Within r²SCAN, RuTeSe (No. 31) is found to have a total magnetic moment of 0.00 μB per formula unit.
K3OsO4(OH)2 (P21/m) was studied in r²SCAN, where its net magnetic moment equals 1.00 μB per formula unit.
Within r²SCAN+rVV10, RbLuNiS₃ (No. 11) is found to have a magnetic moment of 0.00 μB per formula unit.
Within r²SCAN, MgIn₂S₄ (magnesium thioindate) (No. 82) is found to have a magnetic moment of 0.00 μB/formula unit.
Cs2KGaF6 (Fm-3m) was studied in r²SCAN0, where its net moment equals 0.00 μB per formula unit.
Within GGA-PBEsol, Ti2Co7 (Fmmm) is found to have a total spin moment of 7.31 μB/formula unit.
Within HSEsol, CrSi₂ (chromium disilicide) (No. 123) (remark: not the ground state) is found to have a magnetic moment per formula unit of 1.90 μB.
Within PBEsol+SOC, Gd₂Pd₂In (No. 127) (remark: other calculations of this phase find no net moment) is found to have a net moment of 14.12 μB/formula unit.